First-principles data

We ran revTPSS on NbZn2Tl (space group P4/mmm) and found that its density of states within about 0.4 eV of the Fermi level is 0.306 states/eV per atom.